Simulation summary

r2SCAN+rVV10 predicts that glassy titanium germanium tantalum oxide (Ti0.38Ge0.33Ta0.29O2.145) (remark: a learned potential made the glass) has a S_vib(300 K) of 2.31 k_B per atom and a ZPE of 75.3 meV atom⁻¹.
r2SCAN+rVV10 gives glassy Si31.9Al7.5O31.5N29.1 (remark: a learned potential made the glass) a S_vib(300 K) of 1.38 k_B per atom and a ZPE of 106 meV atom⁻¹.